| crystal | symmetry | functional | result |
|---|---|---|---|
| monoclinic Sr7W4O19 | C2/m, monoclinic | r2SCAN meta-GGA | DOS effective mass m_d* of the conduction band 3.9 m₀; CB effective density of states at room temperature 2e+20 per cm³; gap to the next-higher conduction band 0.01 eV; hole effective mass m_p* 12 m₀; m_dh* 10 m₀; hole effective density of states (Nv) at room temperature 8.2e+20 per cm³ |
| Ba4Nb2O9 | P-3m1 | r2SCAN meta-GGA | DOS effective mass m_d* of the conduction band 3.1 m₀; CB effective density of states at room temperature 1.4e+20 per cm³; gap to the next-higher conduction band 0.00 eV; hole effective mass m_p* 3.3 m₀; m_dh* 4.3 m₀; hole effective density of states (Nv) at room temperature 2.3e+20 per cm³ |
| orthorhombic Tl2MgO4 | Imma, orthorhombic | r2SCAN meta-GGA | DOS effective mass m_d* of the conduction band 0.17 m₀; CB effective density of states at room temperature 1.7e+18 per cm³; gap to the next-higher conduction band 2.14 eV; hole effective mass m_p* 1.9 m₀; m_dh* 3.5 m₀; hole effective density of states (Nv) at room temperature 1.6e+20 per cm³ |
| monoclinic EuLuF5 | C2/c, monoclinic | r2SCAN meta-GGA | DOS effective mass m_d* of the conduction band 0.36 m₀; CB effective density of states at room temperature 5.5e+18 per cm³; spacing of the two lowest conduction bands in the spin channel of the CBM 0.91 eV; separation between the spin-up and spin-down conduction band minima 0.26 eV; m_dh* 44 m₀; hole effective density of states (Nv) at room temperature 7.4e+21 per cm³ |
| alpha-PbO2-type GeO2 | - | r2SCAN meta-GGA | DOS effective mass m_d* of the conduction band 0.25 m₀; CB effective density of states at room temperature 3.1e+18 per cm³; gap to the next-higher conduction band 3.84 eV; hole effective mass m_p* 2.3 m₀; m_dh* 4.8 m₀; hole effective density of states (Nv) at room temperature 2.7e+20 per cm³ |
| triclinic NpSe4Br6 | P-1, triclinic | r2SCAN+rVV10 | DOS effective mass m_d* of the conduction band 1.9 m₀; CB effective density of states at room temperature 6.8e+19 per cm³; spacing of the two lowest conduction bands in the spin channel of the CBM 0.61 eV; separation between the spin-up and spin-down conduction band minima 0.02 eV; hole effective mass m_p* 1.6 m₀; m_dh* 1.2 m₀ |
| TiTaSbO6 | P-31c | r2SCAN meta-GGA | DOS effective mass m_d* of the conduction band 2.4 m₀; CB effective density of states at room temperature 9.1e+19 per cm³; gap to the next-higher conduction band 0.18 eV; hole effective mass m_p* 0.50 m₀; m_dh* 0.48 m₀; hole effective density of states (Nv) at room temperature 8.5e+18 per cm³ |
| double perovskite Ba2ErSbO6 | - | r2SCAN meta-GGA | DOS effective mass m_d* of the conduction band 0.40 m₀; CB effective density of states at room temperature 6.3e+18 per cm³; gap to the next-higher conduction band 0.70 eV; hole effective mass m_p* 2.2 m₀; m_dh* 7.2 m₀; hole effective density of states (Nv) at room temperature 4.8e+20 per cm³ |